Computed values

crystal	space group	system	theory	result
rhombohedral SrCaLa2In4	R-3m	-	r2SCAN meta-GGA	imaginary part of the dielectric constant due to interband transitions at 0.5 eV 19; imaginary part of the dielectric constant due to interband transitions at 0.75 eV 20; imaginary part of the dielectric constant due to interband transitions at 1 eV 18; imaginary part of the dielectric constant due to interband transitions at 1.25 eV 25; imaginary part of the dielectric constant due to interband transitions at 1.5 eV 22; imaginary part of the dielectric constant due to interband transitions at 2 eV 28
Sr2Rh4AgSb3	P-4m2	Au substituting for Rh (site 1 of 3), 1 in 16	optB88-vdW	DOS within ~0.4 eV of E_F 0.692 states/eV per atom